With r²SCAN+SOC, we obtain for Ag$_2$HgGeSeS$_3$ (Cm) (remark: The undoped crystal's own electrons and holes change the coefficient by 10 μV/K or more up to 10¹⁹ per cm³ at 600 K and up to 10²⁰ at 900 K, and the second set's often at heavier doping and lower temperature too. Those values, of which some even have their sign reversed, hang on the gap, and on giving electrons and holes the same relaxation time. r2SCAN usually makes a gap too narrow. HSE06 gives these bands a gap of 1.04 eV) an undoped Seebeck coefficient at 300 K in the density-of-states scattering model of -657 μV K⁻¹, an undoped Seebeck coefficient at 600 K in the density-of-states scattering model of -295 μV K⁻¹ and an undoped Seebeck coefficient at 900 K in the density-of-states scattering model of -184 μV K⁻¹.